DFT results

Sn₂SiGe₃Se₁₂ in No. 1 was studied in HSE06 hybrid DFT, where its cell volume equals 528.3 Å³ and its number of atoms in the cell equals 18.

BaZn2Sb2 in P-3m1 was studied in r²SCAN+SOC, where its conventional cell volume (5 atoms) equals 145.4 Å³ and its volume per atom equals 29.08 Å³.

SnGe₃C in No. 44 was studied in DFT (PBEsol), where its unit cell volume (20 atoms) equals 368.6 Å³ and its volume per atom equals 18.43 Å³.

Within AM05, PtIrNi₂Si₂ in No. 156 (remark: doubtful: it relaxed to a cell whose proportions differ from the given one's by over 8%) is found to have a cell volume V (6 atoms) of 76.20 Å³.

Within PET-OMat-S (machine-learned potential), Cr₂Pd₃Ir₃ in No. 69 is found to have a unit cell volume of 454.4 Å³ and a number of formula units Z of 4.

B₃As₂Sb in No. 44 was studied in PET-OMat-S (machine-learned potential), where its conventional cell volume equals 184.4 Å³ and its number of formula units Z equals 2.

Within r2SCAN meta-GGA, A15 V₃Pd in No. 223 is found to have a volume of the conventional unit cell of 110.6 Å³ and a number of atoms in the cell of 8.

Within r2SCAN meta-GGA, Pt5AlP in P4/mmm is found to have a unit cell volume of 104.6 Å³ and a number of atoms in the cell of 7.

PbF₄ in No. 22 was studied in DFT (PBE), where its unit cell volume equals 2034 Å³ and its number of formula units Z equals 16.

Hf₃VCN₂ in No. 107 was studied in r²SCAN+rVV10, where its conventional cell volume equals 177.0 Å³ and its number of atoms in the cell equals 14.

Within revPBE+D3(BJ), Ga₄AsSb₃ in No. 215 is found to have a unit cell volume of 216.1 Å³ and a number of atoms in the cell of 8.

CsKWF₆ in No. 216 was studied in DFT-LDA, where its volume of the conventional unit cell equals 606.7 Å³ and its number of formula units Z equals 4.

Co₃Ga₂Al in No. 123 was studied in PET-OMat-S (machine-learned potential), where its unit cell volume (Z = 1) equals 71.06 Å³.

Within PET-MAD-S 1.6 (machine-learned potential), TaWGeSi₃ in No. 8 is found to have a conventional cell volume of 171.1 Å³ and a number of atoms in the cell of 12.

SnPb₂GeSi₈ in No. 8 was studied in DFT (PBE), where its conventional cell volume (24 atoms) equals 607.9 Å³.

Within DFT-LDA, Hf₂AgCu in No. 99 is found to have a cell volume of 68.10 Å³, a number of atoms in the cell of 4 and a volume per atom of 17.03 Å³.

TiO₂ in No. 137 was studied in DFT (PBEsol), where its volume of the conventional unit cell (6 atoms) equals 58.01 Å³.

Within PET-OMat-S+D3(BJ) (machine-learned potential), InGaSSe in P-6m2 is found to have a unit cell volume of 202.1 Å³ and a number of formula units Z of 2.

Within r²SCAN+D3, monoclinic LaVO₄ is found to have a volume of the unit cell of 330.5 Å³, a number of formula units Z of 4 and a volume per atom of 13.77 Å³.

Within r2SCAN meta-GGA, Co2Ni3In in P-3m1 is found to have a conventional cell volume (72 atoms) of 914.4 Å³.

Within HISS, Nb₂Mn in No. 140 is found to have a conventional cell volume (12 atoms) of 209.6 Å³.

Sr₄InSi₃ in No. 25 was studied in DFT (PBEsol), where its unit cell volume (Z = 1) equals 231.5 Å³.

Hf₂ZrTi₃Al₆ in No. 12 was studied in PET-OMat-S (machine-learned potential), where its unit cell volume (24 atoms) equals 422.6 Å³.

Mn₇Pd₉ in No. 139 was studied in r2SCAN meta-GGA, where its unit cell volume (Z = 2) equals 472.6 Å³.